Simulation summary

[G0W0@r²SCAN] FeOsO4 (P21/c), start: r²SCAN: spin splitting of the conduction band edge (r2SCAN+G0W0) = 0.00 eV, VBM spin splitting from G0W0 with an r2SCAN starting point = 0.00 eV
[G0W0@r²SCAN] alpha-Sr2CrO4 (I4/mmm), start: r²SCAN: spin splitting of the conduction band edge (r2SCAN+G0W0) = 0.00 eV, VBM spin splitting from G0W0 with an r2SCAN starting point = 0.00 eV